Crystal; Symmetry; Functional; Remark; Result
Al2Se3; Cc; DFT-r2SCAN; -; "cell volume V 507.0 Å³; number of formula units Z 4"
orthorhombic Br₂CSe₄; Pna2₁, #33; rVV10; -; volume of the conventional unit cell (Z = 4) 755.3 Å³
hexagonal Al₃FeGe₂Sc₃; P-62m, #189; DFT-r2SCAN; -; unit cell volume (Z = 1) 153.0 Å³
orthorhombic Pd₃Pt; Pmm2, #25; BEEF-vdW; -; "conventional cell volume 63.35 Å³; number of atoms in the cell 4"
rhombohedral B₃Ga₅Sb₈; R3m, #160; DFT-r2SCAN; -; unit-cell volume (hexagonal axes, Z = 3) 1187 Å³
tetragonal CrSb₈W₃; P422, #89; DFT-r2SCAN; not the ground state; cell volume (12 atoms) 254.0 Å³
monoclinic CuNiO₂; C2/m, #12; HSE03; doubtful: it relaxed to a cell whose proportions differ from the given one's by over 8%; cell volume V (Z = 2) 83.30 Å³
cubic BiCs₂I₆In; Fm-3m, #225; r²SCAN-L; -; "conventional cell volume 1993 Å³; number of atoms in the cell 40; volume per atom 49.82 Å³"
orthorhombic HgMg₂SeTe₃Zn; Amm2, #38; PET-OMat-S (machine-learned potential); -; cell volume V (32 atoms) 1021 Å³
tetragonal GeTi; P4/mmm, #123; DFT-PBEsol; -; "conventional cell volume 30.64 Å³; number of formula units Z 1"
orthorhombic AsOPuSe₂; Pccm, #49; DFT-r2SCAN; -; "unit-cell volume (Z = 4) 427.2 Å³; volume per atom 21.36 Å³"
cubic Ni₄RhTi; F-43m, #216; WC; -; "unit cell volume 282.0 Å³; number of atoms in the cell 24"
orthorhombic Ge; Cmcm, #63; GFN1-xTB (tight binding); -; "cell volume 194.7 Å³; number of atoms in the cell 8"
trigonal HgPt₂Te₃; P-3m1, #164; DFT-r2SCAN; -; "cell volume V 305.0 Å³; number of atoms in the cell 12; volume per atom 25.42 Å³"
Ba3Ag3Zn; Cmcm; DFT-r2SCAN; -; unit-cell volume (28 atoms) 892.1 Å³
cubic LiPdSnY; F-43m, #216; BEEF-vdW; -; conventional cell volume (16 atoms) 310.7 Å³